Computed values

BaMg2Cu3 (P4/mmm, #123); PET-OMat-S (machine-learned potential); cell volume V: 120.3 Å³; number of formula units Z: 1
Cd3SnHgSe5 (R3m, #160); r²SCAN; cell volume V (hexagonal axes, 30 atoms): 718.9 Å³
Ge5C (I-4m2, #119); LDA; cell volume V (Z = 2): 220.7 Å³; volume per atom: 18.39 Å³
Ba3Al2Ge3 (P-62m, #189); r²SCAN; cell volume V (Z = 1): 249.3 Å³